With r2SCAN with HSE06 band edges, we obtain for the Cu vacancy in NbCuO<sub>3</sub> (C2/m, no. 12) (at (x, y, z) = (0, 0.15, 0), Wyckoff 4g) (remark: further charges may be stable) a number of unpaired electrons (q = 0) of 1 and a number of unpaired electrons (q = -1) of 0.00.

Calculations on Li incorporated on the Mg sublattice in ordered Mg<sub>0.5</sub>Cd<sub>0.25</sub>Zn<sub>0.25</sub>O (I-42m, no. 121) with r2SCAN with HSE06 band edges (remark: further charges may be stable) yield a number of unpaired electrons (q = 0) of 1 and a number of unpaired electrons (q = -1) of 0.00.

Calculations on Sc<sub>2</sub>LaO<sub>4</sub> (Cmcm, no. 63) with DFT-r2SCAN yield an electric field gradient V<sub>zz</sub> at La of 10.5 ×10²¹ V/m², a quadrupole asymmetry parameter for lanthanum of 0.33, an abs(C<sub>Q</sub>) for La of 52.2 MHz, a highest-frequency La NQR line of 11.1 MHz, an electric field gradient V<sub>zz</sub> at Sc of -2.50 ×10²¹ V/m² and a quadrupole asymmetry parameter for scandium of 0.53.

With r2SCAN+SOC, we obtain for NbCu<sub>2</sub>NaS<sub>4</sub> (Ama2, no. 40) an intrinsic a-axis thermopower at 900 K of 138 uV/K and an undoped c-axis Seebeck coefficient at 900 K of -78 uV/K.

With DFT-r2SCAN, we obtain for ZnPdMg<sub>4</sub> (I422, no. 97) a heat of formation of -0.33 eV atom⁻¹.

With PET-OMAD-S+D3(BJ) (machine-learned potential), we obtain for ordered AgAl<sub>0.5</sub>Ga<sub>0.5</sub>S<sub>2</sub> (I-4, no. 82) (1/1 SL) a volume per atom of 20.2 Å³/atom.

With r2SCAN shifted to the HSE06 gap, we obtain for Ag<sub>2</sub>SiF<sub>8</sub> (C2/m, no. 12) a theoretical onset–gap separation (E<sub>onset</sub> − E<sub>gap</sub>) of 0.15 eV, a photon energy hν at the 10 per micron onset of direct absorption of 2.78 eV, an absorption coefficient at 589 nm from direct transitions of 0.00 per μm and a maximum theoretical PV efficiency for a 0.5-micrometer-thick absorber (direct absorption only) of 8.2 %.

Calculations on TaAuRb<sub>2</sub>Se<sub>4</sub> (Fddd, no. 70) with r2SCAN+rVV10 yield an electric field gradient V<sub>zz</sub> at Rb of 0.94 ×10²¹ V/m², a quadrupole asymmetry parameter for rubidium of 0.07, an abs(C<sub>Q</sub>) for Rb of 3.04 MHz, a highest-frequency Rb NQR line of 1.52 MHz and an electric field gradient V<sub>zz</sub> at Ta of 3.41 ×10²¹ V/m².

With DFT-r2SCAN, we obtain for Ag<sub>2</sub>CaO<sub>4</sub> (I4<sub>1</sub>/a, no. 88) (300 K) a third-order force as a percentage of the second-order force for classical thermal displacements of 16, a percent 4-phonon contribution to τ⁻¹ of heat-carrying phonons of 4 and a percentage contribution of tunneling to thermal conductivity of 3.

Calculations on Cu<sub>8</sub>V (I4/mmm, no. 139) with r2SCAN+D3(BJ) (remark: not the ground state) yield a heat of formation of 0.09 eV atom⁻¹.

Calculations on Cu<sub>6</sub>BiS<sub>6</sub> (Cm, no. 8) with DFT-r2SCAN yield a volume per atom of 18.5 Å³/atom.

Calculations on Li<sub>2</sub>VC<sub>2</sub>O<sub>6</sub> (P2<sub>1</sub>/c, no. 14) with r2SCAN+U shifted to the HSE06 gap yield a static refractive index n(0) of 1.67, an optical permittivity ε<sub>opt</sub> of 2.80, a RI at 589 nm of 1.70, a double refraction at long wavelengths of 0.154, a refractive-index anisotropy at 589 nm of 0.165 and an Abbe number V<sub>d</sub> of 36.